Simulation summary

- CuAu$_{2}$ [I4/mmm, no. 139]: r2SCAN volume 15.6 Å^3/atom
- wurtzite cadmium selenide: GW (G0W0 from r2SCAN) calculated direct gap E$_{g}$^dir 1.82 eV, Z$_{VBM}$ 0.77, quasiparticle residue at the bottom of the conduction band 0.80, calculated fundamental gap including spin–orbit effects 1.70 eV, calculated smallest direct gap including spin–orbit coupling (SOC) 1.70 eV; vs lab value: band gap = 1.7 eV (bulk), band gap = 1.74 eV (hexagonal)
- RbKNbCl6 [P-31c]: r2SCAN+rVV10 shifted to the HSE06 gap index of refraction at 589 nm for light polarized perpendicular to the c-axis 1.70, refractive index n in the crystallographic c direction at λ = 589 nm 1.67
- (1 0 0)-oriented ZrCu$_{4}$Ag surface [F$\bar{4}$3m, no. 216], terminated by half a layer of Ag over 2 Cu: r2SCAN perpendicular relaxation of the outermost silver atoms away from the slab's central plane -0.22 Å
- Sr2Au2Al [Fdd2]: r2SCAN mean net atomic charge of Sr from Bader analysis 1.35 e, mean net atomic charge of Au from Bader analysis -1.84 e, mean net atomic charge of Al from Bader analysis 0.98 e
- low quartz (silica), complex formed by silicon-site arsenic and silicon-site boron (As$_\text{Si}$–B$_\text{Si}$): r2SCAN ε(1+/0) − E$_{v}$ 0.14 eV
- CsRb$_{2}$BiF$_{6}$ [R3, no. 146], (0001) in-plane biaxial strain of -0.5%: HSEsol calculated energy gap 6.19 eV
- CoNi$_{2}$PdN [P4/mmm, no. 123]: r2SCAN+SOC m$_{L}$(Ni) with spins along the c direction 0.038 μB, m$_{L}$(N) with spins along the c direction 0.000 μB, m$_{orb}$(Ni) for M ∥ a 0.038 μB